Computed values

| Formula | Space group | Functional | Result |
|---|---|---|---|
| WPd₉Cu₂ | P4/mmm | r²SCAN | unscreened plasma frequency 3.49 eV; root-mean-square Fermi velocity 2.82 ×10⁵ m/s; ρ0λ product 13.1 ×10⁻¹⁶ Ω m²; lowest Drude plasma frequency 3.24 eV; largest principal value of ωp 3.61 eV; ρλ product along the best axis 12.9 ×10⁻¹⁶ Ω m² |
| TiPd₆Pt | P4/mmm | r²SCAN | unscreened plasma frequency 4.06 eV; root-mean-square Fermi velocity 3.05 ×10⁵ m/s; ρ0λ product 11.1 ×10⁻¹⁶ Ω m²; lowest Drude plasma frequency 3.89 eV; largest principal value of ωp 4.14 eV; ρλ product along the best axis 10.6 ×10⁻¹⁶ Ω m² |
| Zr8C4O | P-4m2 | r²SCAN | unscreened plasma frequency 3.08 eV; root-mean-square Fermi velocity 3.76 ×10⁵ m/s; ρ0λ product 20.6 ×10⁻¹⁶ Ω m²; lowest Drude plasma frequency 2.90 eV; largest principal value of ωp 3.42 eV; ρλ product along the best axis 17.3 ×10⁻¹⁶ Ω m² |
| Pd₈Ga₂Te | C2/m | r²SCAN | unscreened plasma frequency 4.49 eV; root-mean-square Fermi velocity 5.32 ×10⁵ m/s; ρ0λ product 13.8 ×10⁻¹⁶ Ω m²; lowest Drude plasma frequency 3.68 eV; largest principal value of ωp 4.90 eV; ρλ product along the best axis 11.9 ×10⁻¹⁶ Ω m² |
| Ni3InTe2 | I4/mmm | r²SCAN | unscreened plasma frequency 4.20 eV; root-mean-square Fermi velocity 5.42 ×10⁵ m/s; ρ0λ product 16.1 ×10⁻¹⁶ Ω m²; lowest Drude plasma frequency 2.94 eV; largest principal value of ωp 4.70 eV; ρλ product along the best axis 12.8 ×10⁻¹⁶ Ω m² |
| Zr2Zn2InGa | P-6m2 | r²SCAN | unscreened plasma frequency 3.26 eV; root-mean-square Fermi velocity 4.54 ×10⁵ m/s; ρ0λ product 22.3 ×10⁻¹⁶ Ω m²; lowest Drude plasma frequency 2.41 eV; largest principal value of ωp 4.51 eV; ρλ product along the best axis 12.6 ×10⁻¹⁶ Ω m² |
| V2WCr | Fm-3m | r²SCAN | unscreened plasma frequency 4.94 eV; root-mean-square Fermi velocity 4.29 ×10⁵ m/s; ρ0λ product 9.15 ×10⁻¹⁶ Ω m² |
| Sc5Sn3S | P63/mcm | r²SCAN | unscreened plasma frequency 1.65 eV; root-mean-square Fermi velocity 2.04 ×10⁵ m/s; ρ0λ product 39.2 ×10⁻¹⁶ Ω m²; lowest Drude plasma frequency 1.58 eV; largest principal value of ωp 1.78 eV; ρλ product along the best axis 30.5 ×10⁻¹⁶ Ω m² |